First-principles data

With r2SCAN, we obtain for Na4Sc3InSi8O24 (P2) a cell volume of 458.4 Å³ and a number of atoms in the cell of 40.

With PBEsol, we obtain for HfSiO4 (P4/mmm) a cell volume (6 atoms) of 55.99 Å³.

Calculations on PbNi(SO4)2 (C2/m) with r²SCAN+U yield a cell volume of 312.7 Å³ and a number of formula units Z of 2.

Calculations on Cu7Tl (Fm-3m) with r2SCAN yield a cell volume of 415.7 Å³ and a number of formula units Z of 4.

Calculations on MgCd2S2Se (Imm2) with PBEsol+D3(BJ) yield a cell volume of 292.9 Å³, a number of atoms in the cell of 12 and a volume per atom of 24.41 Å³.

With HSEsol, we obtain for scheelite-type LiLuF4 a cell volume of 270.7 Å³, a number of atoms in the cell of 24 and a volume per atom of 11.28 Å³.

Calculations on HgSnSTe (P4/mmm) with PBEsol yield a cell volume of 103.3 Å³ and a number of atoms in the cell of 4.

With r2SCAN, we obtain for Rb5Li6B11O22 (C2) a cell volume (88 atoms) of 1094 Å³.